Computed values

Task: estimate the r2SCAN+U, scaled to measurement result for Ca4ZnO5 in R-3m (ion: Mn2+, site: Ca).
Answer: photoluminescence (PL) emission energy of divalent manganese from r2SCAN with a Hubbard U correction 1.755 eV

Q: What does r2SCAN+U, scaled to measurement give for HfCa₂O₄ in Pmc2₁, #26?
A: The photoluminescence (PL) emission energy of divalent manganese from r2SCAN with a Hubbard U correction is 2.36 eV.